Calculated properties

[r2SCAN] thiospinel CuZr2S4: nearest neighbours (Cu–S) = 2.28 Å, nearest neighbours (Zr–S) = 2.59 Å
[r2SCAN] MgAg8Ga4 (space group C2/m, No. 12): nearest neighbours (Ga–Ga) = 2.79 Å, nearest neighbours (Ag–Ga) = 2.83 Å, nearest neighbours (Mg–Ag) = 2.83 Å, nearest neighbours (Ag–Ag) = 2.84 Å
[r2SCAN] TiNi4As2 (space group P42/mnm, No. 136): nearest neighbours (Ni–As) = 2.30 Å, nearest neighbours (Ti–As) = 2.77 Å
[r2SCAN] CaBi2UO8 (space group Cmmm, No. 65): nearest neighbours (U–O) = 2.04 Å, nearest neighbours (Bi–O) = 2.17 Å, nearest neighbours (Ca–O) = 2.30 Å